Computed values

Within r²SCAN+U, ZnMnSnO4 [P4122] (at 600 K) is found to have a median free path (heat carriers) of 44 nm, a median speed (heat carriers) of 3.1 km/s and a median lifetime (heat carriers) of 11 ps.